DFT results

r2SCAN+rVV10 gives Fd-3m ZnFe2O4(100) on Fm-3m GeTe(100) a work of separation per unit area of 1.47 J m-2, a minimum distance across the interface d_min of 1.85 Å and an interfacial dipole of 1.45 eV.
r2SCAN predicts that a neutral Ce vacancy in CeB₂C₂ (P4/mbm) (Ce-rich growth conditions) has an unrelaxed formation energy E_f of 3.83 eV and a change in total magnetic moment of 1.1 μB.
r2SCAN predicts that Ca2Cu2ZrS5 (C2/m) has a B_0 of 63 GPa.
r2SCAN gives La₄Pd₂Au₅ (P2/m) a reflectivity (450 nm) of 41 %, a reflectivity (550 nm) of 42 %, a reflectivity (633 nm) of 49 % and a reflectivity (650 nm) of 50 %.